Within r2SCAN+U, monoclinic Rb<sub>2</sub>PbNpBr<sub>8</sub> [#10] is found to have a computed band gap E<sub>g</sub> of 1.3 eV.
tetragonal Zr<sub>2</sub>PtSi<sub>2</sub> [#127] was studied in rSCAN, where its formation energy from the elements equals -1.1 eV/atom.
A (11-20) slab of rhombohedral Cs<sub>5</sub>CuSb<sub>2</sub> [#166] (film thickness 6.3 Å) was studied in HSE03, where its computed band gap E<sub>g</sub> equals 0.4 eV.
orthorhombic K<sub>2</sub>MnTe<sub>2</sub> [#72] was studied in r2SCAN + spin-orbit coupling, where its magnetocrystalline anisotropy K equals 0.044 MJ/m³ and its magnetocrystalline anisotropy (MCA) equals 0.049 meV per magnetic atom.
Within r2SCAN+rVV10, PaS4Sc [C2/m, no. 12] is found to have a mean Sc Bader volume of 10.3 Å3, a mean Pa Bader volume of 18.6 Å3 and a mean S Bader volume of 30.4 Å3.
Within r2SCAN, PtAg6Au5 [Immm] is found to have a ħω_p (intraband, unscreened) of 7.11 eV, a minimum unscreened plasma energy over polarizations of 6.90 eV, a plasmonic quality factor −ε<sub>1</sub>/ε<sub>2</sub> at 633 nm of 1.5, a total solar absorptance of an opaque surface of 24 %, a luminous transmittance of a 10 nm thick film of 42 % and a hyperbolic bandwidth of 0.00 eV.
A neutral vacancy on the Mg sublattice (V<sub>Mg</sub>) in orthorhombic MgY<sub>2</sub>S<sub>4</sub> [#36] (28 atoms per supercell) was studied in HSE06, where its computed widest gap in the density of states around E<sub>F</sub> equals 2.020 eV and its computed E<sub>gap</sub> (HOMO-LUMO) equals 0.000 eV. Experiment gives undoped MgY2S4 (phase not stated) a band gap of 2.38 eV (monoclinic).
Within r2SCAN, La2Ag2Sn3 [Cmcm] is found to have a mean interband ε″ (800–2500 nm) of 24.
Within r2SCAN+rVV10, monoclinic RbNaAgAs [#11] is found to have a computed band gap E<sub>g</sub> of 1.1 eV.
Within r2SCAN, orthorhombic CaC<sub>2</sub>O<sub>4</sub> [#53] is found to have a convex hull distance ΔE<sub>hull</sub> of 70 meV/atom, a cohesive energy E<sub>c</sub> of 6.06 eV/atom and a mass density of 1.95 g/cm^3.
monoclinic Yb<sub>2</sub>SiS<sub>4</sub> [#11] was studied in r2SCAN, where its electron DOS mass m<sub>de</sub> equals 0.51 m_0, its electron effective density of states (Nc) at 300 K equals 9.1e+18 per cm³, its energy distance from the lowest conduction band to the next equals 0.51 eV, its density of states effective mass of holes equals 43 m_0, its effective density of states at the valence band edge at 300 K equals 7e+21 per cm³ and its energy spacing of the two uppermost valence bands equals 0.00 eV.
Remeika phase Gd<sub>3</sub>Co<sub>4</sub>Sn<sub>13</sub> was studied in r2SCAN, where its B<sub>0</sub> equals 89 GPa.
tetragonal Sn<sub>2</sub>AsSe [#141] was studied in r2SCAN+rVV10, where its Sn-5s N(E<sub>F</sub>) per eV per Sn atom equals 0.16, its Sn-5p N(E<sub>F</sub>) per eV per Sn atom equals 0.19, its As-4s N(E<sub>F</sub>) per eV per As atom equals 0.033, its As-4p N(E<sub>F</sub>) per eV per As atom equals 0.38 and its Se-4p N(E<sub>F</sub>) per eV per Se atom equals 0.23.
An O-on-F substitution (O<sub>F</sub>) in orthorhombic PtF<sub>4</sub> [#43] (16b (0.12, 0.09, 0.26)) was studied in r2SCAN with HSE06 band edges, where its E(+1/0) - E<sub>VBM</sub> equals 0.50 eV, its E<sub>CBM</sub> - E(+1/0) equals 2.93 eV, its E(0/-1) - E<sub>VBM</sub> equals 2.71 eV and its E<sub>CBM</sub> - E(0/-1) equals 0.72 eV.
monoclinic Na<sub>3</sub>Ca<sub>2</sub>NbS<sub>6</sub> [#12] was studied in r2SCAN, where its formation energy from the elements equals -1.7 eV/atom.
maricite-type AgMnVO<sub>4</sub> was studied in r2SCAN+U, where its convex hull distance ΔE<sub>hull</sub> equals 11 meV/atom and its mass density equals 5.26 g/cm^3.